Computed values

r2SCAN+U+rVV10 gives Fe4As2O9 in P321, no. 150 an elastic shear modulus of 33 GPa and an elastic modulus (E) of 82 GPa.

r2SCAN+rVV10 gives C12H8FN3 in P-1, no. 2 an elastic shear modulus of 6.6 GPa, an elastic modulus (E) of 17.0 GPa, a Poisson's ratio σ of 0.29, a crystal density of 1.57 g/cm^3, a bulk modulus of 12.8 GPa and a Ranganathan–Ostoja-Starzewski anisotropy index of 3.2.